Simulation summary

r2SCAN with spin–orbit coupling run on Al1 In1 Se4 Zn1 (space group I-4, No. 82), n-type conduction finished: highest power factor over relaxation time (with a coefficient of at least 100 microvolt per K, 300 K) = 1.8 ×10¹⁰ W/(m K² s), highest power factor over relaxation time (with a coefficient of at least 100 microvolt per K, 600 K) = 5.0 ×10¹⁰ W/(m K² s), highest power factor over relaxation time (with a coefficient of at least 100 microvolt per K, 900 K) = 15 ×10¹⁰ W/(m K² s)